First-principles data

r2SCAN+rVV10 gives C26H22Bi2Br6S4 (space group P-1) an EFG tensor eigenvalue V_zz for Bi of -13.4 ×10²¹ V/m², a η_Q(Bi) of 0.14, a modulus of the bismuth nuclear quadrupole coupling e²Qq/h of 137 MHz and a Bi NQR frequency ν_NQR (highest line) of 22.8 MHz. r2SCAN+U gives Rb3U2PuO9 (space group P3m1) a Pu 6d orbital occupancy per atom of 1.4, a centroid of the occupied Pu 6d PDOS (E_VBM = 0) of -3.43 eV, a Pu 5f orbital occupancy per atom of 4.8, a centroid of the occupied Pu 5f PDOS (E_VBM = 0) of -1.55 eV, an O 2p orbital occupancy per atom of 4.7 and a centroid of the occupied O 2p PDOS (E_VBM = 0) of -2.66 eV. DFT-r2SCAN predicts that a neutral vacancy on the Al sublattice in AlMo4S8 (space group F-43m) (μ_Al at the Al-rich limit) has a formation energy E_f of 4.28 eV. DD-RSH-CAM predicts that a vacancy on the S sublattice in SrLa2S2F4 (space group I4/mmm) (remark: further charges may be stable) has a (+2/+1) double donor level above the valence band of 2.70 eV and a (+2/+1) double donor level below the conduction band of 0.84 eV. PET-OMAD-S (machine-learned potential) gives Hg2Zn4SeTe5 (space group P3m1) a lowest zone-center optical phonon frequency (negative if imaginary) of 15.16 cm⁻¹. r2SCAN with HSE06 band edges gives a vacancy on the O sublattice in monoclinic AlNbO4 (Wyckoff position 4i (0.37, 0, 0.81)) a ZPL energy for hole capture by the +1 charge state of 3.25 eV, a relaxation energy E_rel (hole capture, initial charge +1) of 0.93 eV, a mean phonon energy ħω for hole capture at q = +1 of 86 meV, a lower bound on the HR factor for hole capture at charge +1 of 10.8, a classical hole capture barrier from the configuration coordinate diagram (initial charge +1) of 1.46 eV and a free-to-bound emission peak (radiative hole capture, initial q = +1) of 2.32 eV. DFT-r2SCAN predicts that a Ga substitutional on Zn in Mg2ZnS2Se (space group Cmc21) (1 out of 8) has a net μ_spin per cell of 1 μB and a largest local spin magnetic moment μ_spin of 0.269 μB. DFT-HSE06 predicts that Ca6NiN5 (space group P63/mcm) has a theoretical minimum direct band gap of 1.49 eV.